Simulation summary

Task: estimate the the study of adsorption in HSE06 (starting from r2SCAN's structures) result for the (001) surface of LiZr2N3 [Cmcm] (remark: at this coverage).
Answer: adsorption energy of H by HSE06 -0.25 eV